Simulation summary

## tetragonal In1 N3 Sc2 (I4/mmm)
PET-MAD-S 1.6+D3(BJ) (machine-learned potential) results
unit cell volume (12 atoms): 139.4 Å³

## tetragonal Hg1 Se2 Sn1 (I-42d)
B1WC results
unit cell volume (Z = 4): 521.2 Å³

## monoclinic Co4 Fe2 Pd3 (C2/m)
DFT (r2SCAN) results
cell volume (18 atoms): 228.6 Å³

## MgInCl3 (Pm-3m)
vdW-DF-cx results
unit-cell volume (Z = 1): 123.5 Å³

## chalcopyrite cadmium tin arsenide
MACE-MPA-0 (machine-learned potential) results
conventional cell volume (16 atoms): 470.0 Å³

## Ag2GeSeS2 (Cmc21)
DFT (r2SCAN) results
unit-cell volume (24 atoms): 565.0 Å³

## CsCl-type AuLi (Pm-3m)
DFT-LDA results
conventional cell volume (Z = 1): 27.75 Å³

## rhombohedral O6 Ru1 Sr4 (R-3c)
DFT (r2SCAN) results
unit cell volume (hexagonal axes): 976.1 Å³
number of atoms in the cell: 66

## rhombohedral Mg1 Mn2 Ni1 O6 (R-3)
r2SCAN+U results
volume of the conventional unit cell (hexagonal axes, 60 atoms): 574.2 Å³

## WTiO4 (P-421m)
DFT (PBEsol) results
cell volume V: 129.9 Å³
number of atoms in the cell: 12

## monoclinic Al4 Au1 Pd1 Y2 (Pm)
PET-MAD-S 1.6 (machine-learned potential) results
unit cell volume: 153.1 Å³
number of atoms in the cell: 8
volume per atom: 19.14 Å³

## NbW2Al (P4/mmm)
hybrid DFT (HSE06) results
unit cell volume: 64.01 Å³
number of atoms in the cell: 4

## Rb2Na2ThS4 (C2/m)
r2SCAN+rVV10 results
cell volume V (Z = 2): 501.3 Å³

## triclinic Li1 Na1 O4 Sb2 (P-1)
DFT (r2SCAN) results
unit cell volume (16 atoms): 270.9 Å³

## tetragonal S1 Se2 Te2 Zn5 (I4mm)
vdW-DF-C09 results
volume of the unit cell: 425.0 Å³
number of formula units Z: 2
volume per atom: 21.25 Å³

## tetragonal Ti1 Zn1 Zr2 (P4<sub>2</sub>/mmc)
DFT (r2SCAN) results
unit cell volume (Z = 2): 153.4 Å³

## monoclinic S1 Si1 Te1 (P2<sub>1</sub>/c)
r2SCAN+D4 results
unit cell volume: 343.0 Å³
number of atoms in the cell: 12

## Cd2Hg2Se3Te (P3m1)
DFT (PBEsol) results
volume of the conventional unit cell: 239.4 Å³
number of atoms in the cell: 8

## Ba15CuHf16O48 (I4mm)
DFT (PBEsol) results
conventional cell volume: 2299 Å³
number of formula units Z: 2

## orthorhombic Bi1 Sb1 Se5 Sn2 (Cmc2<sub>1</sub>)
DFT (PBEsol) results
unit cell volume (Z = 4): 1015 Å³

## face-centered cubic titanium
CHGNet 0.3.0 (machine-learned potential) results
unit cell volume (4 atoms): 69.74 Å³
volume per atom: 17.44 Å³

## tetragonal Ag1 Al5 Ni4 (P4/mmm)
DFT (r2SCAN) results
unit-cell volume (Z = 1): 125.8 Å³

## hexagonal Al9 Ca1 Ru2 (P6/mmm)
DFT (r2SCAN) results
conventional cell volume (Z = 1): 204.4 Å³

## monoclinic Ag2 Al2 S1 Te3 (C2)
DFT (PBEsol) results
conventional cell volume: 436.2 Å³
number of atoms in the cell: 16

## tetragonal Mo1 O6 Re1 (P42<sub>1</sub>2)
r2SCAN+rVV10 results
cell volume V: 208.9 Å³
number of formula units Z: 2

## rhombohedral Bi3 Sb1 Te6 (R-3m)
GFN1-xTB (tight binding) results
unit cell volume (hexagonal axes, Z = 6): 1803 Å³

## monoclinic gallium(II) bromide (Cm)
DFT-LDA results
unit-cell volume: 354.5 Å³
number of atoms in the cell: 12

## SrBaO4 (C2/m)
AM05 results
conventional cell volume: 181.1 Å³
number of atoms in the cell: 12

## tetragonal Ni2 S2 Tl1 (I4/mmm)
PET-MAD-S 1.6 (machine-learned potential) results
unit cell volume: 182.3 Å³
number of formula units Z: 2

## monoclinic Pb1 Se1 Sn1 Te1 (Pm)
DFT-LDA results
unit cell volume (8 atoms): 232.9 Å³

## tetragonal Al3 Nb1 Ru4 (I4<sub>1</sub>/amd)
PET-MAD-S 1.6 (machine-learned potential) results
cell volume (32 atoms): 445.7 Å³
volume per atom: 13.93 Å³

## tetragonal Ba1 P2 Ru2 (I4/mmm)
optB86b-vdW results
volume of the conventional unit cell (Z = 2): 195.9 Å³